Computed values

Compound, Symmetry, Functional, Result
Pd₄Ni₃Sn₂, C2/m, hybrid DFT (HSE06), volume of the unit cell (Z = 2) 259.5 Å³; volume per atom 14.42 Å³
Cu₃AsTe₄, I4̄2m, optB88-vdW, volume of the unit cell 452.7 Å³; number of atoms in the cell 16; volume per atom 28.30 Å³
RhLiCu₄, F4̄3m, MS-B86bl, volume of the unit cell (24 atoms) 299.8 Å³
Na3As-type Rb₃Sb, -, hybrid DFT (HSE06), volume of the unit cell 397.0 Å³; number of atoms in the cell 8; volume per atom 49.62 Å³
V₃Cu₃AlO₈, C2/m, PBE+U, volume of the unit cell 413.7 Å³; number of atoms in the cell 30
In₃GaSe₂S₂, P3m1, PET-MAD-S 1.6+D3(BJ) (machine-learned potential), volume of the unit cell 212.9 Å³; number of formula units Z 1; volume per atom 26.61 Å³
CaAu₁₂Pb₃Bi₂, P3m1, DFT (r2SCAN), volume of the unit cell 387.5 Å³; number of atoms in the cell 18
AlB2-type NbB2, P6/mmm, LAK, volume of the unit cell 28.63 Å³; number of formula units Z 1
Pt₆PbSb, P4/mmm, DFT (r2SCAN), volume of the unit cell (8 atoms) 135.3 Å³
Si2H3, Cmce, DFT (PBE), volume of the unit cell 708.0 Å³; number of formula units Z 8
CoAu2Cu3Sn6, P3m1, MACE-MPA-0 (machine-learned potential), volume of the unit cell 243.4 Å³; number of formula units Z 1; volume per atom 20.29 Å³
MgIn3As3Te, C2/m, r²SCAN+rVV10, volume of the unit cell 1875 Å³; number of formula units Z 8; volume per atom 29.30 Å³
HgIBr, Cmc2₁, optB86b-vdW, volume of the unit cell 429.2 Å³; number of atoms in the cell 12; volume per atom 35.77 Å³
FrLi2As, Pmmn, r²SCAN+rVV10, volume of the unit cell (8 atoms) 217.0 Å³; volume per atom 27.13 Å³
GaIn₂AsSb₂, Imm2, DFT (r2SCAN), volume of the unit cell (12 atoms) 368.8 Å³; volume per atom 30.74 Å³
TiNb₂TaO₈, Pm, MACE-MPA-0 (machine-learned potential), volume of the unit cell 142.5 Å³; number of atoms in the cell 12
Ti₅Li₃, P4/mmm, DFT (PBEsol), volume of the unit cell (8 atoms) 139.3 Å³
Mg2In6Ga, C2/m, DFT (r2SCAN), volume of the unit cell 425.9 Å³; number of formula units Z 2
La₃AgMn₄O₁₂, P2, r²SCAN+U, volume of the unit cell (20 atoms) 229.2 Å³; volume per atom 11.46 Å³
Na₆Pt₃H₁₀, Fmmm, DFT (r2SCAN), volume of the unit cell (Z = 4) 1054 Å³; volume per atom 13.87 Å³
gamma-In₂Se₃, -, r²SCAN+rVV10, volume of the unit cell (30 atoms) 866.4 Å³
Sr₄Fe₂Ga₂O₁₁, Fmmm, r²SCAN+U, volume of the unit cell (Z = 4) 924.2 Å³; volume per atom 12.16 Å³
MgCd₂Zn₂Se₅, R3m, DFT (PBEsol), volume of the unit cell (hexagonal axes) 760.5 Å³; number of atoms in the cell 30; volume per atom 25.35 Å³
half-Heusler MgAuSn, F4̄3m, PBEsol+SOC, volume of the unit cell (Z = 4) 262.4 Å³; volume per atom 21.86 Å³
tetragonal antiperovskite Li₂HOCl, -, HSE06+D3(BJ), volume of the unit cell (5 atoms) 53.68 Å³
alpha-MnSO₄, -, DFT (PBEsol), volume of the unit cell 287.3 Å³; number of atoms in the cell 24; volume per atom 11.97 Å³
chalcopyrite LiGaTe₂, I4̄2d, r²SCAN+D4, volume of the unit cell 473.0 Å³; number of atoms in the cell 16
Cs₂ZrClBr₅, I4mm, hybrid DFT (HSE06), volume of the unit cell 680.6 Å³; number of atoms in the cell 18
ZrAuLi, I4mm, DFT (PBEsol), volume of the unit cell (Z = 2) 103.7 Å³
Sr₂MgZn, P4/mmm, DFT (r2SCAN), volume of the unit cell 132.2 Å³; number of formula units Z 1
YZnGaO₄, R3m, DFT (PBEsol), volume of the unit cell (hexagonal axes) 256.9 Å³; number of formula units Z 3
MoCoB, Pnma, DFT (r2SCAN), volume of the unit cell 120.7 Å³; number of atoms in the cell 12